r2SCAN predicts that HoAuSn (space group F-43m) has a unit cell volume of 295.1 Å³ and a number of atoms in the cell of 12.
vdW-DF-cx gives Mo3Sb7 (space group Im-3m) a unit cell volume of 876.0 Å³ and a number of atoms in the cell of 40.
HSE06 gives zinc-blende InSb a unit cell volume of 280.6 Å³ and a number of formula units Z of 4.
PBEsol gives W2CrSi2C5 (space group P3m1) a unit cell volume of 112.9 Å³ and a number of formula units Z of 1.
r2SCAN+rVV10 predicts that the barium scandium tantalum selenide Ba2ScTaSe6 (space group R-3m) has a unit cell volume (hexagonal axes) of 1645 Å³ and a number of formula units Z of 6.
HSE06 predicts that RbHfOF3 (space group P-3m1) has a unit cell volume (Z = 2) of 177.7 Å³.
PBEsol predicts that In2PAs (space group P-6m2) has a unit cell volume (4 atoms) of 86.91 Å³ and a volume per atom of 21.73 Å³.
r2SCAN predicts that Zr2ON2 (space group C2/m) has a unit cell volume (30 atoms) of 365.4 Å³.
r2SCAN+rVV10 predicts that the cesium titanium niobium oxide CsTiNbO5 (space group Pnma) has a unit cell volume of 488.0 Å³ and a number of atoms in the cell of 32.
r2SCAN predicts that PbZn2(BO3)2 (space group Pccn) has a unit cell volume (Z = 4) of 589.6 Å³.
PET-OMAD-S (machine-learned potential) predicts that the hafnium niobium oxide HfNb3O8 (space group R-3m) has a unit cell volume (hexagonal axes, Z = 3) of 367.3 Å³.
r2SCAN gives Ni3In2Se2 (space group R-3m) a unit cell volume (hexagonal axes, 21 atoms) of 360.5 Å³.
r2SCAN+rVV10 gives GeSi11 (space group C2) a unit cell volume of 485.0 Å³, a number of formula units Z of 2 and a volume per atom of 20.21 Å³.
r2SCAN gives TiGeO4 (space group I41/amd) a unit cell volume of 252.3 Å³ and a number of formula units Z of 4.
r2SCAN predicts that the calcium ruthenium silicide Ca2RuSi2 (space group C2/m) has a unit cell volume (20 atoms) of 415.3 Å³.
PET-OMAD-S+D3(BJ) (machine-learned potential) gives gamma-InSe (space group R3m) a unit cell volume (hexagonal axes, Z = 6) of 327.7 Å³.